Calculated properties

crystal & symmetry & case & method & result \\
\hline
Si4O5(PO4)2 & P-1 & - & PBEsol, harmonic & ratio of the lowest phonon gap's upper edge to its lower (1 if there is no gap) by PBEsol 1.15; zero-point energy by PBEsol 102.8 meV per atom; vibrational entropy at 298 K by PBEsol 262 J/(mol K) \\
PbCdSe2 & R-3m & - & PBEsol & lowest optical phonon at the zone centre (negative if imaginary) 62.41 cm⁻¹; mean linear thermal expansion coefficient at 300 K 18.30 10⁻⁶/K; mean Grüneisen parameter at 300 K 2.132; heat capacity at constant pressure at 300 K 101.36 J/(mol K); entropy at 298.15 K 190.40 J/(mol K) \\
RuOsSi2 & Fm-3m & element: Ru & PBEsol, harmonic, at constant volume & harmonic heat capacity at 298 K by PBEsol 88.0 J/(mol K) \\
LaBiO2Te & I4mm & - & r2SCAN+D4, harmonic & ratio of the lowest phonon gap's upper edge to its lower (1 if there is no gap) by r2SCAN 1.31; zero-point energy by r2SCAN 37.4 meV per atom; vibrational entropy at 298 K by r2SCAN 168.0 J/(mol K) \\